Calculations on a TbZn(100) [Pm-3m]/TaN(100) [Fm-3m] junction with r2SCAN+rVV10 yield a work of separation of 2.75 J/m², a shortest distance across of 2.39 Å and a contact potential of 0.0452 eV.
Calculations on P43212 ZnP2(001) on P-3m1 TiS2(0001) with r2SCAN+rVV10 yield a work of separation of 0.42 J/m², a shortest distance across of 2.37 Å and an interface dipole of -1.23 eV.
With r2SCAN+rVV10, we obtain for a Bi2Al4O9(100) [Pbam]/Si(100) [Fd-3m] junction, coincidence cell 4 a work of separation of 0.826 J/m², a shortest distance across of 1.67 Å and an interface dipole of -1.15 eV.
With r2SCAN+rVV10, we obtain for Pm-3m HoRh(110) on Pm-3m YPd3(110) a work of separation of 3.36 J/m², a shortest distance across of 2.61 Å and a contact potential of -0.680 eV.
Calculations on P63/mmc MoS2(0001) on Fm-3m HfO2(111) with r2SCAN+rVV10 yield a work of separation of 0.364 J/m², a shortest distance across of 3.11 Å and an interface dipole of -0.0514 eV.
With r2SCAN+rVV10, we obtain for an AgAuF4(110) [I4/mcm]/Si3N4(10-10) [P31c] junction a work of separation of 2.68 J/m², a shortest distance across of 1.57 Å and an interface dipole of 0.37 eV.
With r2SCAN+rVV10, we obtain for an YPO4(100) [I41/amd]/NaYS2(0001) [R-3m] junction a work of separation of 0.340 J/m², a shortest distance across of 2.32 Å and an interface dipole of 0.533 eV.
With r2SCAN+rVV10, we obtain for P4/mmm TaRu(110) on P42/nmc Nb4O5(101) a work of separation of 3.61 J/m², a shortest distance across of 1.97 Å and a contact potential of 1.41 eV.
Calculations on a KBiS2(10-14) [R-3m]/Ge(110) [Fd-3m] junction with r2SCAN+rVV10 yield a work of separation of 0.67 J/m², a shortest distance across of 2.32 Å and an interface dipole of -0.93 eV.
With r2SCAN+rVV10, we obtain for Immm RbO(001) on Fddd InOF(101) a work of separation of 0.60 J/m², a shortest distance across of 2.76 Å and an interface dipole of -3.46 eV.
Calculations on a Li2ZrF6(10-10) [P-31m]/HgCdO2(11-1) [C2/m] junction with r2SCAN+rVV10 yield a work of separation of 0.57 J/m², a shortest distance across of 2.01 Å and an interface dipole of -0.24 eV.
With r2SCAN+rVV10, we obtain for a ZrO2(001) [P42/nmc]/LiF(100) [Fm-3m] junction a work of separation of 0.481 J/m², a shortest distance across of 2.00 Å and an interface dipole of 1.19 eV.
With r2SCAN+rVV10, we obtain for an Au(100) [Fm-3m]/InSe(0001) [P-6m2] junction (remark: this method failed a lab check: work of separation) a work of separation of 0.59 J/m².
Calculations on a CsCuO(110) [Cmcm]/ZrS3(001) [P21/m] junction with r2SCAN+rVV10 yield a work of separation of 0.35 J/m², a shortest distance across of 3.51 Å and an interface dipole of -2.73 eV.
Calculations on Pm-3m ErMg(110) on Fm-3m CoSi2(110) with r2SCAN+rVV10 yield a work of separation of 3.89 J/m², a shortest distance across of 2.66 Å and a contact potential of -1.21 eV.
Calculations on a Li2ZrF6(10-10) [P-31m]/AgTaF6(102) [P42/mcm] junction with r2SCAN+rVV10 yield a work of separation of 0.390 J/m², a shortest distance across of 2.02 Å and an interface dipole of -0.936 eV.